DFT results

Crystal  Space group  System  Functional  Remark  Result
Lu3Cu4Si4  Immm  -  r2SCAN  -  ⟨q_Bader⟩(Lu) 1.61 e; ⟨q_Bader⟩(Cu) -0.35 e; ⟨q_Bader⟩(Si) -0.86 e
ZrRh4Si2  Pnma, no. 62  -  r2SCAN  -  shortest Rh–Si bond length 2.32 Å; shortest Zr–Rh bond length 2.66 Å
CuTe(001) [Pmmn] on a Mg(10-11) [P6_3/mmc] substrate  -  -  r2SCAN+rVV10  -  work of separation per unit area 0.723 J/m^2; minimum distance across the interface d_min 2.90 Å; contact potential difference V_CPD 0.708 eV
HfPt2Se5Te  P3m1  on the lattice of VPt2Se5Te  rVV10  -  mean density of states in a window of roughly ±0.2 eV centred on E_F 0.184 states/eV per atom
Au(111) on PbF2(111)  -  -  r2SCAN+rVV10  this method failed a lab check: a work of adhesion's change between two substrates  contact angle 125 deg
In7Ga3  P-1, no. 2  -  r2SCAN  -  In 5s projected DOS at the Fermi level (states/eV per In atom) 0.083; In 5p projected DOS at the Fermi level (states/eV per In atom) 0.27; Ga 4s projected DOS at the Fermi level (states/eV per Ga atom) 0.079; Ga 4p projected DOS at the Fermi level (states/eV per Ga atom) 0.28
Rb8Fe2O7  P2_1/c, no. 14  -  r2SCAN  -  mean Fe spin magnetic moment including the spin polarization it induces 4.87 μ_B
Nb4N5(100) [I4/m] on an InGaSb2(001) [P-4m2] [zincblende (100)] substrate  -  -  r2SCAN+rVV10  -  minimum distance across the interface d_min 1.95 Å; interface dipole (ID) -1.13 eV
SrTaGe3  P6_3/mmc, no. 194  -  r2SCAN  -  unscreened free-electron (Drude) plasma energy 3.22 eV; minimum unscreened plasma energy over polarizations 2.84 eV; ħω of the lowest plasmon 15.55 eV; solar absorptivity of the opaque material 48 %; visible light transmittance of a 10 nm film 23 %; bandwidth of hyperbolic dispersion 0.00 eV
Y5RuSi2  Pbam  -  r2SCAN  -  worst-axis resistivity scaling figure of merit ρ_0 × λ 39.5 ×10⁻¹⁶ Ω m²; transport spin polarisation 21 %
K3Ge(OH)S3·H2O  P-1  -  r2SCAN  -  cell volume per atom 19.4 Å^3/atom
c-silicon  -  complex formed by the Cl interstitial and a Bi substitutional (Cl_i–Bi_Si)  HSE06  -  binding energy E_b (positive if bound) for Bi_Si^0 + Cl_i^0 → (Bi_Si–Cl_i)^0 0.55 eV
B6P2AsSb3  P3m1  -0.8% biaxial strain in the (10-10) plane  PET-MAD-S 1.6 (machine-learned potential)  -  minimum optical phonon frequency ω_min at the Γ point (imaginary modes negative) 64.91 cm^-1
MgCdSe2  R3m, no. 160  Se self-interstitial (Se_i)  r2SCAN+rVV10 with HSE06 band edges  -  zero-phonon energy for electron capture at a centre of charge +1 2.12 eV; Franck-Condon shift d_FC for capture of an electron by a center of charge +1 0.27 eV; average phonon energy for electron capture in charge state +1 29 meV; lower-bound estimate of the Huang–Rhys parameter S for electron trapping in charge state +1 9.1; classical electron capture barrier for charge state +1 3.21 eV; vertical emission energy for radiative electron capture by the +1 state 1.85 eV
Sc4GaN2S  P-6m2  -  r2SCAN  -  unscreened free-electron (Drude) plasma energy 3.43 eV; minimum unscreened plasma energy over polarizations 1.12 eV; ħω of the lowest plasmon 7.59 eV; solar absorptivity of the opaque material 54 %; visible light transmittance of a 10 nm film 37 %; bandwidth of hyperbolic dispersion 0.00 eV
Na2CrTi2S6  C2/m, no. 12  -  r2SCAN + SOC  -  MAE per unit volume 0.013 MJ/m³; MAE 0.017 meV per magnetic atom; spin magnetisation 0.22 T